We ran PET-OMAD-S (machine-learned potential) on Al7 As3 In1 P5 in #8 and found that its cell volume (32 atoms) is 701.1 Å³.

We ran r2SCAN on Ca1 S5 Si2 in #122 and found that its cell volume (Z = 8) is 1458 Å³.

When Ba1 Cu1 Nd1 Se3 in #63 is calculated with PBE, the cell volume is 660.7 Å³ and the number of atoms in the cell is 24.

We ran r2SCAN on VSe in P63/mmc and found that its cell volume is 73.68 Å³, its number of atoms in the cell is 4 and its volume per atom is 18.42 Å³.

We ran r2SCAN on Cd2 S1 Te1 in #115 and found that its cell volume is 120.3 Å³, its number of formula units Z is 1 and its volume per atom is 30.07 Å³.

We ran MS1 on Al1 Mo1 Nb2 in #123 and found that its cell volume (Z = 1) is 67.00 Å³.

We ran HSE06 on In1 K1 S2 in #15 and found that its cell volume (64 atoms) is 1837 Å³ and its volume per atom is 28.70 Å³.

When B2 FeRh in Pm-3m is calculated with PBEsol, the cell volume (Z = 1) is 26.32 Å³.